Simulation summary

La6 N5 O1 (C2/m)
functional: r2SCAN
interband ε2 (0.5 eV): 0.61
interband ε2 (0.75 eV): 0.17
interband ε2 (1 eV): 0.08
interband ε2 (1.25 eV): 0.07
interband ε2 (1.5 eV): 0.36
interband ε2 (2 eV): 2.5

Cu1 Ga3 Y2 (Fmmm)
functional: r2SCAN
interband ε2 (0.5 eV): 56
interband ε2 (0.75 eV): 22
interband ε2 (1 eV): 18
interband ε2 (1.25 eV): 16
interband ε2 (1.5 eV): 21
interband ε2 (2 eV): 12

Zr4AgAuN2 (Amm2)
functional: r2SCAN
interband ε2 (0.5 eV): 47
interband ε2 (0.75 eV): 38
interband ε2 (1 eV): 31
interband ε2 (1.25 eV): 34
interband ε2 (1.5 eV): 31
interband ε2 (2 eV): 19

Ag1 Au2 Zn2 (P4/mbm)
functional: r2SCAN
interband ε2 (3 eV): 8.1
interband ε2 (5 eV): 3.4

Mg5 Pd1 Rh4 (P4/mmm)
functional: r2SCAN
interband ε2 (3 eV): 7.9
interband ε2 (5 eV): 5.5

SrNi4Si4 (P42/nmc)
functional: r2SCAN
interband ε2 (0.5 eV): 49
interband ε2 (0.75 eV): 31
interband ε2 (1 eV): 30
interband ε2 (1.25 eV): 22
interband ε2 (1.5 eV): 21
interband ε2 (2 eV): 22

Au4 Ti1 (Immm)
functional: r2SCAN
interband ε2 (0.5 eV): 37
interband ε2 (0.75 eV): 29
interband ε2 (1 eV): 29
interband ε2 (1.25 eV): 23
interband ε2 (1.5 eV): 23
interband ε2 (2 eV): 23

La3 Pd4 Zn2 (C2/m)
functional: r2SCAN
interband ε2 (0.5 eV): 89
interband ε2 (0.75 eV): 54
interband ε2 (1 eV): 42
interband ε2 (1.25 eV): 29
interband ε2 (1.5 eV): 19
interband ε2 (2 eV): 12

C2 In2 Nb3 Zr1 (P3m1)
functional: r2SCAN
interband ε2 (0.5 eV): 40
interband ε2 (0.75 eV): 33
interband ε2 (1 eV): 30
interband ε2 (1.25 eV): 26
interband ε2 (1.5 eV): 21
interband ε2 (2 eV): 19

Al4 Ir3 Mn1 (Pmmm)
functional: r2SCAN
interband ε2 (3 eV): 13
interband ε2 (5 eV): 7.7

C1 S2 Y3 (C2/m)
functional: r2SCAN
interband ε2 (3 eV): 4.8
interband ε2 (5 eV): 6.0

Ir1 La3 Zn3 (C2/m)
functional: r2SCAN
interband ε2 (3 eV): 11
interband ε2 (5 eV): 5.7